According to r2SCAN meta-GGA, ordered Ge0.75Sn0.25Te (No. 166) has a unit cell volume (hexagonal axes, 24 atoms) of 671.0 Å³. According to DFT (PBEsol), RhCuLaGe2 (No. 119) has a unit cell volume (10 atoms) of 180.5 Å³. At the DFT (PBE) level, Eu2GeS4 (No. 40) shows a unit cell volume (Z = 4) of 701.1 Å³. According to r2SCAN+rVV10, Cs5P2I (I4/mcm) has a unit cell volume (32 atoms) of 1405 Å³ and a volume per atom of 43.91 Å³.